monoclinic ZrO2, Ti–O complex (Ti_Zr–O_i) / DFT-r2SCAN (remark: the host may rearrange around Ti_Zr–O_i(-3)) / triple acceptor level (2-/3-) above Ev 3.59 eV